{"compound": "VMnAl2", "space_group": "F-43m, No. 216", "system": "-1% uniaxial strain parallel to [110]", "method": "HISS", "computed band gap [eV]": 0.17}
{"compound": "Ti3Cu4In2", "space_group": "P-3m1", "method": "DFT (r2SCAN)", "interband ε2 (3 eV)": 14, "interband ε2 (5 eV)": 11}
{"compound": "YbMn2Sb2", "space_group": "P-3m1, No. 164", "method": "r²SCAN+rVV10", "interband ε2 (0.5 eV)": 12, "interband ε2 (0.75 eV)": 8.9, "interband ε2 (1 eV)": 5.9, "interband ε2 (1.25 eV)": 5.2, "interband ε2 (1.5 eV)": 5.8, "interband ε2 (2 eV)": 9.5}
{"compound": "AgBO2", "space_group": "I-42d", "system": "at 300 K", "method": "DFT (r2SCAN)", "cubic forces at classical thermal displacements percent of harmonic": 14, "four phonon percent of heat carrying phonons scattering": 13, "tunnelling percent of conductivity": 6}
{"compound": "Sc2AgAu4Al", "space_group": "R-3m, No. 166", "method": "DFT (r2SCAN)", "states at the Fermi level [per eV per atom]": 0.46}
{"compound": "Y3RhPd2In2Sn", "space_group": "Amm2, No. 38", "method": "DFT (r2SCAN)", "states at Fermi level with spin-orbit coupling [per eV per atom]": 0.70}
{"compound": "Ca6Pd2Ga", "space_group": "Immm", "method": "DFT (r2SCAN)", "nearest neighbours (Pd–Pd) [Å]": 2.83, "nearest neighbours (Ca–Pd) [Å]": 2.90, "nearest neighbours (Pd–Ga) [Å]": 2.95, "nearest neighbours (Ca–Ga) [Å]": 3.25}
{"compound": "MgZnHg4Se4Te2", "space_group": "Cm, No. 8", "method": "SevenNet-l3i5 (machine-learned potential)", "bulk modulus [GPa]": 39}